First-principles data

PBEsol+DMFT gives Hf4Co [I4/m] (at 6 GPa) a γel of 12.900 mJ/(mol K²).
PBEsol+DMFT gives CrFeCoGaC [Pmmm, No. 47] a γel of 53.40 mJ/(mol K²).
PBEsol+DMFT gives the Ti-W-Al-Cu compound Ti2W10Al3Cu [Fmm2, No. 42] a γel of 32.85 mJ/(mol K²).
PBEsol+DMFT predicts that the V-Re compound VRe [Pm-3m, No. 221] has a γel of 2.826 mJ/(mol K²).
PBEsol+DMFT gives the Ni-Co-Ru compound Ni2Co3Ru5 [Amm2, No. 38] (Amm2 order with 60% unlike pairs) a γel of 57.00 mJ/(mol K²).
PBEsol+DMFT gives the Co-Ni-Pt compound CoNiPt2 [Pmmm, No. 47] (4 + 4 superlattice) a γel of 50.80 mJ/(mol K²).
PBEsol+DMFT predicts that vanadium nitride (V3N) [P6_322, No. 182] (on the lattice of Co3N) has a γel of 14.192 mJ/(mol K²).
PBEsol+DMFT gives scandium titanium nitride (Sc2TiN3) [P-3m1, No. 164] a γel of 3.228 mJ/(mol K²).